With SCAN+rVV10, we obtain for ZrTa2Ga4 (I4/mmm) a calculated energy band gap of 0.00 eV. With r²SCAN with HSE06 band edges, we obtain for the point defect v_Ga in CdGa4P4S (R3m) (on the 3a site, fractional coordinates 0, 0, 0.59) (remark: further charges may be stable) an ε(0/+1) − E_v of 0.44 eV, an E_c − ε(0/+1) of 1.92 eV, an ε(−1/0) − E_v of 0.61 eV, an E_c − ε(−1/0) of 1.75 eV, an ε(−3/−2) − E_v of 1.33 eV and an E_c − ε(−3/−2) of 1.03 eV.